Within HSE06, Co5MnS8 [F-43m] is found to have a calculated band gap of 1.6 eV.
Within DD-RSH-CAM, LuScO2BrCl [Pmm2] is found to have a calculated band gap of 6.9 eV.
Within PBEsol, B2AsP [P-4m2] is found to have a calculated band gap of 0.9 eV.
Cu16Mg8FeSn7Te32 [I-42m] was studied in HSE06, where its calculated band gap equals 0.0 eV.
AuBS2 [I-42d] was studied in RS-DDH, where its calculated band gap equals 2.2 eV.
tin iridium sulfide (SnIrS3) [P21/m] was studied in HSE06, where its calculated band gap equals 0.0 eV.
Within r2SCAN, lanthanum zirconium oxide (La2ZrO5) [C2/c] is found to have a calculated band gap of 3.7 eV.
Within HSE06, H3Br2I [Cmc21] is found to have a calculated band gap of 4.6 eV.
Within SG4, niobium oxide (Nb4O5) [P42/nmc] is found to have a calculated band gap of 0.0 eV.
Within HISS, W2ZrS2Se4 [C2] is found to have a calculated band gap of 0.0 eV.
Within HSE06, CaAu2GeS4 [I222] is found to have a calculated band gap of 1.7 eV.
Within HSE06, Cu2ZnGeS4 (CZGeS) [P1] is found to have a calculated band gap of 1.6 eV. In the lab, Cu2ZnGeS4 (phase not stated) shows a band gap of 2.15 eV.
Within WC, a (110) film of Sc2ZnGa (about 9 Å thick, with Al for the outermost Ga) is found to have a calculated band gap of 0.0 eV.
Ca(OH)Cl [P63mc] was studied in HSE06, where its calculated band gap equals 6.9 eV.
CaTiNi2 [P4/mmm] was studied in r2SCAN, where its calculated band gap equals 0.0 eV.
Within LDA, CdZnCsBO3Cl2 [R3] (pressurized to 1 GPa) is found to have a calculated band gap of 3.0 eV.
Within vdW-DF-C09, AgCuIn2Bi2 intermetallic [F222] is found to have a calculated band gap of 0.0 eV.
Within r2SCAN+rVV10, sodium neptunium tin telluride (Na3NpSn2Te6) [C2/m] is found to have a calculated band gap of 0.0 eV.
Within HSE06, thallium calcium iodide (TlCaI3) [Cmcm] is found to have a calculated band gap of 4.1 eV.
Within PBEsol+SOC, Ir2CuAgAl4 intermetallic [C222] is found to have a calculated band gap of 0.0 eV.
ZnTiF6 [Fm-3m] was studied in HSE06, where its calculated band gap equals 6.9 eV.
thallium manganese gallium selenide (Tl2MnGaSe4) [I-4] was studied in HSE06, where its calculated band gap equals 0.7 eV.
Ca2N (calcium subnitride) [Fd-3m] was studied in HSE06, where its calculated band gap equals 0.0 eV.
CaGe2O5 [Pbca] was studied in HSE06, where its calculated band gap equals 4.3 eV.
SnBr2 (tin dibromide) [C2/m] (uniaxially strained by -0.75% along [100]) was studied in r2SCAN+rVV10, where its calculated band gap equals 2.0 eV. In experiments on unstrained SnBr2 (Pnma), the band gap is 3.4 eV.
Within DD-RSH-CAM with spin-orbit coupling, CuGa5Se8 [C2] is found to have a calculated band gap of 1.8 eV.
Within HSE06, a random solid solution of Bi2Te2Se0.267S0.733 [R-3m] is found to have a calculated band gap of 0.7 eV.
Within HSE06, KYCu2P2 [P-3m1] is found to have a calculated band gap of 0.0 eV.
C13H21NO2S2 [P21] was studied in HSE06, where its calculated band gap equals 5.0 eV.
Within HSE06, sodium terbium oxide (NaTbO2) [C2/m] (P2/m-type order, 50% pairs of dissimilar atoms) is found to have a calculated band gap of 4.5 eV.
potassium calcium neptunium bromide (KCaNpBr6) [P-31c] was studied in r2SCAN+rVV10, where its calculated band gap equals 1.9 eV.
ordered In0.4Ga0.6As0.4Sb0.6 [R3m] (biaxial ε∥ = -1%, (10-10) plane) was studied in HSE06, where its calculated band gap equals 0.0 eV.